First-principles data

At the hybrid DFT (HSE06) level, Pb6S5 [C2/m] shows a volume of the unit cell of 610.9 Å³ and a number of formula units Z of 2.

According to DFT (r2SCAN), TiFe6Ga6 [Immm] has a volume of the unit cell (Z = 2) of 355.9 Å³.

At the r2SCAN+U level, BaMn2O(PO4)2 [Pnma] shows a volume of the unit cell (56 atoms) of 748.7 Å³.

According to r2SCAN+rVV10, Rh2O3(II)-type In₂O₃ has a volume of the unit cell of 244.8 Å³ and a number of formula units Z of 4.

At the DFT (r2SCAN) level, NpSbTe [P4/nmm] shows a volume of the unit cell (6 atoms) of 176.6 Å³.

At the DFT (LDA) level, B2 AlY shows a volume of the unit cell of 43.87 Å³ and a number of atoms in the cell of 2.

According to DFT (PBEsol), monoclinic TiMo₃Ge₈ [Pm] has a volume of the unit cell of 188.1 Å³, a number of formula units Z of 1 and a volume per atom of 15.68 Å³.

At the DFT (PBEsol) level, trigonal InGaPAs [P3m1] shows a volume of the unit cell of 96.09 Å³ and a number of formula units Z of 1.

According to MS2, cubic TiRhP [F4̄3m] has a volume of the unit cell (12 atoms) of 188.5 Å³.

According to DFT (r2SCAN), tetragonal ZrZnAl₂ [P4₂/mmc] has a volume of the unit cell of 133.6 Å³ and a number of formula units Z of 2.

At the r2SCAN+U level, triclinic Ca₈Fe₅Al₃O₂₀ [P1] shows a volume of the unit cell of 427.0 Å³ and a number of atoms in the cell of 36.

At the r2SCAN+U level, tetragonal Tl₂NpO₄ [I4/mmm] shows a volume of the unit cell of 261.5 Å³ and a number of formula units Z of 2.

According to DFT (r2SCAN), orthorhombic Be₇Se₂I₁₀ [C222] has a volume of the unit cell (38 atoms) of 1074 Å³ and a volume per atom of 28.27 Å³.

According to r2SCAN+rVV10, orthorhombic Na₆O₂(O₂) [Immm] has a volume of the unit cell of 274.8 Å³ and a number of atoms in the cell of 20.

According to rev-vdW-DF2, TiSnSSe3 [Pm] has a volume of the unit cell (6 atoms) of 141.1 Å³.

According to DFT (r2SCAN), rhombohedral Na₂TlSbF₆ [R3] has a volume of the unit cell (hexagonal axes, Z = 3) of 491.7 Å³.

At the AM05 level, tetragonal SrZnNF [P4/nmm] shows a volume of the unit cell of 113.0 Å³ and a number of formula units Z of 2.

At the hybrid DFT (HSE06) level, tetragonal InAl₃P₂Sb₂ [P4̄m2] shows a volume of the unit cell (8 atoms) of 207.8 Å³.

At the r2SCAN+rVV10 level, orthorhombic RbAu [Cmcm] shows a volume of the unit cell (Z = 4) of 276.6 Å³ and a volume per atom of 34.58 Å³.

According to r2SCAN+D3(BJ)-ATM, monoclinic MgCd₂Zn₃O₆ [Cm] has a volume of the unit cell (Z = 2) of 313.6 Å³ and a volume per atom of 13.06 Å³.

According to DFT (r2SCAN), orthorhombic BeAs [Cmcm] has a volume of the unit cell of 284.2 Å³ and a number of formula units Z of 8.

According to DFT (PBE), tetragonal Ni₄SiAs₈ [I4₁/a] has a volume of the unit cell (52 atoms) of 889.7 Å³ and a volume per atom of 17.11 Å³.

At the DFT (PBEsol) level, tetragonal W₃Pt₂Ni [P4/mmm] shows a volume of the unit cell (Z = 1) of 86.17 Å³.

According to PET-OMat-S (machine-learned potential), tetragonal HfTi₅Sn₄ [P4/m] has a volume of the unit cell of 200.3 Å³ and a number of formula units Z of 1.

At the DFT (r2SCAN) level, tetragonal ZrGaCd₂ [I4/mmm] shows a volume of the unit cell (8 atoms) of 162.4 Å³.

At the DFT (r2SCAN) level, hexagonal TiMoBe₄ [P6₃/mmc] shows a volume of the unit cell (Z = 4) of 255.4 Å³.

At the r2SCAN+rVV10 level, monoclinic CrMnSe₄ [P2/m] shows a volume of the unit cell of 123.1 Å³ and a number of atoms in the cell of 6.

At the DFT (PBE) level, cubic Ag₂MnSn [Fm3̄m] shows a volume of the unit cell (Z = 4) of 300.0 Å³ and a volume per atom of 18.75 Å³.

At the r2SCAN+rVV10 level, hexagonal Ca₂Ga₂I [P6₃/mmc] shows a volume of the unit cell (10 atoms) of 267.6 Å³.

At the r2SCAN+rVV10 level, rhombohedral Sb₂Se₂Te [R3̄m] shows a volume of the unit cell (hexagonal axes) of 432.9 Å³, a number of formula units Z of 3 and a volume per atom of 28.86 Å³.

According to DFT (PBE), palmierite-type Ba₃V₂O₈ has a volume of the unit cell (hexagonal axes, 39 atoms) of 635.7 Å³.

At the PET-OMAD-S (machine-learned potential) level, trigonal Ge₅Si₂C [P3m1] shows a volume of the unit cell of 151.8 Å³ and a number of atoms in the cell of 8.